Computed values

Compound  Space group  Theory  Energy above hull [meV/atom]  Cohesive energy [eV/atom]  States at Fermi level [per eV per atom]  Unenhanced Sommerfeld coefficient [mJ/(mol K²)]  Density [g/cm³]
hexagonal Cs₅PdAs₂  P6₃/mmc  r2SCAN+rVV10  0.0  2.27  0.60  11.28  4.69